r²SCAN+rVV10 run on C10H10N2O8S2Zn [P-1] finished: shear modulus of elasticity = 10.1 GPa, E = 26.4 GPa, lateral contraction ratio ν = 0.30, density ρ = 2.10 g/cm³, hydrostatic bulk modulus = 19.1 GPa, universal anisotropy index A^U = 3.0
r2SCAN run on In10Au7Cs3 [P-3m1] finished: shear modulus of elasticity = 14 GPa, E = 36 GPa
r2SCAN run on AgPt2Ca2 [Immm] finished: shear modulus of elasticity = 30.1 GPa, E = 80.8 GPa, lateral contraction ratio ν = 0.34, density ρ = 8.90 g/cm³, hydrostatic bulk modulus = 84.0 GPa, universal anisotropy index A^U = 0.62
r²SCAN+rVV10 run on Sr3B2O6 [R-3c] finished: shear modulus of elasticity = 32 GPa, E = 87 GPa
r2SCAN run on La2Ir4GeP3 [P-4m2] finished: shear modulus of elasticity = 75.6 GPa, E = 199 GPa, lateral contraction ratio ν = 0.32, density ρ = 11.6 g/cm³, hydrostatic bulk modulus = 182 GPa, universal anisotropy index A^U = 0.28
r2SCAN run on Sc4PTe2Se [P2/m] finished: shear modulus of elasticity = 50.3 GPa, E = 124 GPa, lateral contraction ratio ν = 0.24, density ρ = 5.05 g/cm³, hydrostatic bulk modulus = 78.7 GPa, universal anisotropy index A^U = 0.48
r²SCAN+U run on W3O8 [Cmmm] finished: shear modulus of elasticity = 150 GPa, E = 384 GPa, lateral contraction ratio ν = 0.28, density ρ = 8.92 g/cm³, hydrostatic bulk modulus = 287 GPa, universal anisotropy index A^U = 2.1
r2SCAN run on GaZn2PN4 [I-4] finished: shear modulus of elasticity = 110 GPa, E = 279 GPa
r2SCAN run on SnMnZnS4 [Imma] finished: shear modulus of elasticity = 33.5 GPa, E = 87.4 GPa, lateral contraction ratio ν = 0.30, density ρ = 4.25 g/cm³, hydrostatic bulk modulus = 74.1 GPa, universal anisotropy index A^U = 0.75
r2SCAN run on In3Ti2 [P4/m] finished: shear modulus of elasticity = 53.0 GPa, E = 132 GPa, lateral contraction ratio ν = 0.25, density ρ = 7.36 g/cm³, hydrostatic bulk modulus = 87.5 GPa, universal anisotropy index A^U = 0.22
r2SCAN run on ZrVSb [I4/mmm] finished: shear modulus of elasticity = 44.4 GPa, E = 118 GPa, lateral contraction ratio ν = 0.33, density ρ = 7.36 g/cm³, hydrostatic bulk modulus = 116 GPa, universal anisotropy index A^U = 1.6
r²SCAN+rVV10 run on ThSrBr6 [Pmma] finished: shear modulus of elasticity = 12.6 GPa, E = 33.0 GPa, lateral contraction ratio ν = 0.31, density ρ = 5.57 g/cm³, hydrostatic bulk modulus = 26.3 GPa, universal anisotropy index A^U = 1.8